TlPt3O4 (Fm-3m) by r²SCAN => 2p-projected electron count per O site in the occupied bands 4.9, occupied O 2p band centre relative to the VBM -5.15 eV